Simulation summary

compound	space group	functional	result
Si$_{5}$C	No. 187	GFN1-xTB (tight binding)	unit-cell volume 219.1 Å³; number of atoms in the cell 12
ordered InP$_{0.5}$As$_{0.5}$	No. 115	GFN1-xTB (tight binding)	unit-cell volume (4 atoms) 109.0 Å³; volume per atom 27.24 Å³